With HSE, we obtain for Y3CuAl5(10-10) surface (space group P-62m) (18.1 Å thin film) a vacuum work function of 3.32 eV. Calculations on Ca2Co12P7(11-20) surface (space group P-6) (CoP termination above P) with r²SCAN yield a vacuum work function of 4.59 eV. Calculations on the (10-11) surface of BaAlGe (space group P-6m2) (ending in Al over Ba) with r²SCAN yield a vacuum work function of 3.11 eV. With r²SCAN, we obtain for Ta5S8(10-11) surface (space group P6_3/mmc) (a half layer of S termination above Ta, 2 S, 2 S and 4 Ta) a vacuum work function of 4.97 eV. Calculations on BaMg2PtAg(101) surface (space group I4mm) (Mg termination above Ag) with r²SCAN yield a vacuum work function of 3.53 eV. Calculations on AgRu2(P2O7)2(01-1) surface (space group P-1) (O termination above Ag, P and O) with r²SCAN yield a vacuum work function of 6.00 eV. With AM05, we obtain for Ni2In3(11-20) surface (space group P-3m1) (6.5 Å thin film) a vacuum work function of 4.14 eV. Calculations on Ti2Rh(001) surface (space group I4/mmm) (19.4 Å thin film) with HSEsol yield a vacuum work function of 4.45 eV. Calculations on the (110) surface of TaNb4 (space group I4/m) (ending in Nb over Nb and Ta) with r²SCAN yield a vacuum work function of 3.69 eV. Calculations on SrZn2(010) surface (space group Imma) (Zn termination above Zn) with r²SCAN yield a vacuum work function of 3.96 eV. Calculations on Zn2RhO4(110) surface (space group Imma) with r²SCAN yield a vacuum work function of 5.42 eV. Calculations on Mg2CoRh5B2(110) surface (space group P4/mbm) (2 Co termination above MgRh2) with r²SCAN yield a vacuum work function of 4.30 eV. Calculations on Y6Ga2N(111) surface (space group Fm-3m) with GGA-PBEsol yield a vacuum work function of 3.55 eV. With r²SCAN, we obtain for HfTe4(210) surface (space group P4/mcc) a vacuum work function of 4.62 eV. With r²SCAN, we obtain for BaRhGe3(001) surface (space group I4mm) (Rh termination above 2 Ge) a vacuum work function of 4.75 eV. With r²SCAN, we obtain for Sc5Si3(10-11) surface (space group P6_3/mcm) (Si termination above Sc) a vacuum work function of 3.40 eV.